Calculated properties

With DFT-r2SCAN, we obtain for the 119Sn Mössbauer effect in Ag3 Cu1 La2 Sn4 (P-4m2) an average Mössbauer isomer shift (IS) referenced to CaSnO3 or SnO2 of 1.93 mm/s.